Calculated properties

c-BN, -2.4% uniaxial deformation along [110]
functional: WC
conduction-band effective mass: 0.38 m₀

1T-SnS2
functional: r2SCAN meta-GGA
conduction-band effective mass: 0.41 m₀